Formula & Space group & Method & Cerium 5d density of states at the Fermi energy per eV per cerium atom & Cerium 4f density of states at the Fermi energy per eV per cerium atom & Osmium 5d density of states at the Fermi energy per eV per osmium atom & Silicon 3p density of states at the Fermi energy per eV per silicon atom \\
\hline
CeOsSi & P4/nmm & DFT-r2SCAN & 0.73 & 1.26 & 0.40 & 0.22 \\